First-principles data

* Sc₃NbC₃ (space group Pm3̄m): r²SCAN unit cell volume 95.20 Å³, number of formula units Z 1, volume per atom 13.60 Å³
* B₂AsN (space group P4̄m2): GGA-PBEsol cell volume V 112.5 Å³, number of atoms in the cell 12
* MnSnSb (space group Fmmm): r²SCAN unit cell volume 519.4 Å³, number of atoms in the cell 24, volume per atom 21.64 Å³
* rock-salt LaTe: BEEF-vdW unit cell volume 277.4 Å³, number of formula units Z 4
* MgZrPdIn (space group F4̄3m): GGA-PBEsol volume of the unit cell (Z = 4) 302.3 Å³
* MgAg₅Ga (space group P4/mmm): r²SCAN volume of the conventional unit cell (Z = 1) 127.2 Å³
* Cd₂Hg₂ZnSe₅ (space group Cm): LC-ωPBE cell volume 529.6 Å³, number of formula units Z 2
* YScAl2N4 (space group Cm): r²SCAN cell volume V 175.9 Å³, number of formula units Z 2
* W₂SSe₃ (space group C2/m): r2SCAN+D3(BJ) unit-cell volume 477.6 Å³, number of formula units Z 4
* Mn2CoPd6 (space group Fmmm): GGA-PBEsol volume of the unit cell (Z = 4) 499.7 Å³
* CdSnSbP (space group Cc): HSE volume of the conventional unit cell (Z = 4) 476.2 Å³
* ordered Hf₀.₂₅Ti₀.₇₅Si₀.₅Ge₀.₅ (space group Pm): PET-MAD-S 1.6 (machine-learned potential) volume of the conventional unit cell 127.7 Å³, number of atoms in the cell 8
* CuAlCl₄ (space group I4̄): DFT-LDA conventional cell volume (12 atoms) 259.5 Å³
* ordered BeZn₁.₅Cd₀.₅Se₂Te (space group P1): GGA-PBEsol unit cell volume (12 atoms) 275.3 Å³
* WMo₂S₆ (space group P3m1): rev-vdW-DF2 unit cell volume 160.7 Å³, number of atoms in the cell 9
* KNbO₃ (space group C2/m): GGA-PBEsol unit cell volume (Z = 4) 312.5 Å³
* AgSO₄ (space group I4̄): MACE-MPA-0 (machine-learned potential) (remark: doubtful: it relaxed to a cell whose proportions differ from the given one's by over 8%) unit cell volume (Z = 2) 189.1 Å³
* PdSe (space group R3̄m): r2SCAN+rVV10 unit cell volume (hexagonal axes) 231.8 Å³, number of formula units Z 6, volume per atom 19.32 Å³
* KTlCa₂F₈ (space group Pmmm): r²SCAN unit cell volume (12 atoms) 172.0 Å³
* BeCN₂ (space group I4̄m2): HSE cell volume V 75.68 Å³, number of atoms in the cell 8
* InSb₃N₂As₂ (space group P3m1): r²SCAN cell volume V (Z = 1) 215.4 Å³
* L10 NiPd: optB88-vdW unit cell volume (Z = 1) 26.38 Å³
* SiGe₉ (space group I4̄m2): HISS cell volume 443.1 Å³, number of formula units Z 2
* LiCrBO₃ (space group P1̄): r2SCAN+U unit cell volume (12 atoms) 117.4 Å³
* rock-salt KCl: WC unit-cell volume (8 atoms) 245.9 Å³
* scheelite CaWO₄: PET-OMATPES (a learned potential that was trained on r2SCAN), at its own relaxed structure and not DFT's cell volume 313.7 Å³, number of formula units Z 4, volume per atom 13.07 Å³
* CuAl₃ (space group C2/m): GGA-PBEsol cell volume V 117.4 Å³, number of formula units Z 2
* WTiSn₂S₈ (space group C2/m): PET-OMAD-S (machine-learned potential) unit cell volume 521.2 Å³, number of formula units Z 2
* Ti₂GaC (space group R3̄m): GGA-PBEsol volume of the conventional unit cell (hexagonal axes, 12 atoms) 159.8 Å³
* CuSnSb (space group P3m1): r²SCAN unit cell volume 70.55 Å³, number of atoms in the cell 3, volume per atom 23.52 Å³
* Pb₅O₈ (space group R3̄m): HSE unit cell volume (hexagonal axes) 773.8 Å³, number of formula units Z 3, volume per atom 19.84 Å³
* YScN₂ (space group P4/mmm): GGA-PBE unit cell volume 52.96 Å³, number of atoms in the cell 4, volume per atom 13.24 Å³